## B31 rhodium silicide
G₀W₀@r2SCAN results
G0W0 electron lifetime at 2 eV: 7.3 fs
λ_IMFP of electrons at an energy of 2 eV (G0W0): 4.7 nm
λ_IMFP of electrons at an energy of 5 eV (G0W0): 1.9 nm
G0W0 quasiparticle lifetime of holes 2 eV below the Fermi level: 5.3 fs
hole λ_inel (2 eV, G₀W₀): 1.3 nm

## rhombohedral Na-Li-Au compound Na2LiAu4 (R-3m), start: r²SCAN
G₀W₀@r2SCAN results
G0W0 electron lifetime at 2 eV: 6.6 fs
λ_IMFP of electrons at an energy of 2 eV (G0W0): 6.2 nm
G0W0 quasiparticle lifetime of holes 2 eV below the Fermi level: 12.8 fs
hole λ_inel (2 eV, G₀W₀): 4.8 nm
λ_IMFP of electrons at an energy of 5 eV (G0W0): 1.6 nm